r²SCAN gives CsTaSe3 (cesium tantalum selenide) (P6_3/mmc) a unit-cell volume (Z = 2) of 310.8 Å³ and a volume per atom of 31.08 Å³.
PET-OMat-S (machine-learned potential) gives intermetallic AuNi (Pm-3m) a cell volume V of 28.47 Å³ and a number of formula units Z of 1.